Task: estimate the revPBE result for ZnLa$_2$BaO$_5$ in No. 140.
Answer: ε$_∞$ 4.76

Q: What does r2SCAN+rVV10 give for C$_{13}$H$_{14}$N$_2$O$_3$S in No. 2?
A: The compression modulus is 14 GPa.